Simulation summary

At the PBEsol level, RuPtAg₂Al₄ (space group P4mm) shows a volume of the conventional unit cell (Z = 1) of 117.9 Å³ and a volume per atom of 14.74 Å³. According to r2SCAN, lithium aluminum disulfide (space group I-42d) has a unit cell volume (Z = 4) of 316.8 Å³. At the B3PW91 level, InAl₃P₂Sb₂ (space group Cmm2) shows a unit cell volume of 415.6 Å³ and a number of atoms in the cell of 16. According to r2SCAN+U, YVF₇ (space group P2₁/c) has a volume of the conventional unit cell (36 atoms) of 489.6 Å³. According to r2SCAN, Sc₈MgZr₂ (space group C2/m) has a unit cell volume (Z = 2) of 538.6 Å³. According to r2SCAN+D4, C₁₀H₁₀O₂S₂ (space group P-1) has a cell volume V (24 atoms) of 247.0 Å³. At the PBEsol level, Al₂B₂N₃P (space group P3m1) shows a unit cell volume of 78.49 Å³ and a number of atoms in the cell of 8. According to HSE06, MnP-type nickel monosilicide has a unit cell volume (8 atoms) of 94.42 Å³. At the r2SCAN+D3(BJ) level, TaSn₃SSe₇ (space group P3m1) shows a unit-cell volume (12 atoms) of 297.5 Å³. According to r2SCAN, Cs2NaInF6 (space group Fm-3m) has a unit cell volume (Z = 4) of 701.9 Å³ and a volume per atom of 17.55 Å³. At the r2SCAN level, beta-cadmium(II) oxalate shows a unit-cell volume (Z = 2) of 164.9 Å³. At the PBE+U level, GdNi₄Sn₂ (space group P4₂/mnm) shows a unit-cell volume (Z = 2) of 232.5 Å³. At the r2SCAN+rVV10 level, BiIr₂O₇ (space group Imma) shows a conventional cell volume of 523.2 Å³ and a number of atoms in the cell of 40. According to PBEsol, BaEu₃Ti₄O₁₀ (space group I4/mmm) has a volume of the unit cell (Z = 2) of 466.5 Å³. At the PBEsol level, TiInSn (space group Cmcm) shows a cell volume of 242.6 Å³ and a number of formula units Z of 4. At the r2SCAN+U level, MnWO₃F₂ (space group Cmcm) shows a unit-cell volume (Z = 4) of 372.1 Å³ and a volume per atom of 13.29 Å³.